[r2SCAN meta-GGA] orthorhombic La2Rh2In [Immm, no. 71]: principal EFG component V_zz at the In site = 15.3 ×10²¹ V/m², (V_xx − V_yy)/V_zz at the In site = 0.40, magnitude of C_Q(In) = 286 MHz, highest NQR transition frequency for In = 47.0 MHz
[r2SCAN meta-GGA] La5Ir2Cu [I4/mcm]: E_form = -0.50 eV atom⁻¹